DFT results

| crystal | symmetry | system | method | calculated band gap [eV] |
|---|---|---|---|---|
| AgCuAl2O4 | P-6m2 | -3.6% biaxial strain in the (0001) plane | HSE06 | 2.40 |
| HgCdSeS | R3m, No. 160 | - | r2SCANh | 0.67 |
| NaO₂ | Pbca, No. 61 | - | HSE06 | 2.11 |
| TaRuNiCu | Pmmm, No. 47 | - | LDA (VWN) | 0.00 |
| YHSe | P6̄m2, No. 187 | - | r2SCAN+rVV10 | 2.03 |
| Zn₃(BO₃)₂ | P1̄, No. 2 | - | HSE06 | 4.85 |
| SbSeO | I4/mmm, No. 139 | - | sX-LDA | 0.27 |
| Ag2PaF8 | Fmm2 | - | HSE06 | 0.35 |